{"compound": "Ru6GeSi2", "space_group": "P-62m", "method": "MACE-MPA-0 (machine-learned potential)", "unit-cell volume (9 atoms) [Å³]": 125.3, "volume per atom [Å³]": 13.92}